First-principles data

According to DFT (r2SCAN), Ba2Sb2Te5 (Pbam, No. 55) has a formation energy from the elements of -0.98 eV atom⁻¹.

According to DFT (r2SCAN), Ga3Ni4MgLa2 (P-4m2, No. 115) has a formation energy from the elements of -0.47 eV atom⁻¹.

According to r²SCAN+rVV10, Bi2Sr3Se6 (R-3m, No. 166) has a formation energy from the elements of -1.48 eV atom⁻¹.

According to hybrid DFT (HSE06), KHfO3 (C2/m) has a formation energy from the elements of -2.60 eV atom⁻¹.

At the DFT (r2SCAN) level, AlFe3Y2 (R-3m, No. 166) shows a formation energy from the elements of -0.12 eV atom⁻¹.

According to DFT (r2SCAN), Cu3ZnAl2 (Imma) has a formation energy from the elements of -0.19 eV atom⁻¹.

According to WC, Ag2AuZr (I-4m2, No. 119) (remark: doubtful: it includes the strain energy of another functional's geometry) has a formation energy from the elements of -0.25 eV atom⁻¹.

According to DFT (PBEsol), NiAgP (P-6m2, No. 187) has a formation energy from the elements of -0.08 eV atom⁻¹.

At the hybrid DFT (HSE06) level, Y3AsTe2 (P-3m1) shows a formation energy from the elements of -1.67 eV atom⁻¹.

According to DFT (r2SCAN), In4CdP4S (R3m, No. 160) has a formation energy from the elements of -0.46 eV atom⁻¹.

According to DFT (PBEsol), MnCdTe2 (Cm, No. 8) has a formation energy from the elements of -0.14 eV atom⁻¹.

According to DFT (r2SCAN), MoGd2Ba3O9 (C2/c, No. 15) has a formation energy from the elements of -3.13 eV atom⁻¹.

According to DFT (r2SCAN), IrAuO4 (R-3, No. 148) has a formation energy from the elements of -0.39 eV atom⁻¹.

According to DFT-LDA, Al2Cu2AgRh3 (Pmmm, No. 47) has a formation energy from the elements of -0.43 eV atom⁻¹.

According to r²SCAN+rVV10, AgCsH2I4 (I222, No. 23) has a formation energy from the elements of -0.50 eV atom⁻¹.

At the DFT-LDA level, Rh8RuOs (P2/m, No. 10) shows a formation energy from the elements of 0.01 eV atom⁻¹.